W3TaB2 (space group Fmm2), partner: Cu(001) by r²SCAN → adhesion work on the Cu(001) surface (r2SCAN meta-GGA) 4.05 J m⁻², W_ad/W_coh with Cu(001) (r2SCAN) 1.16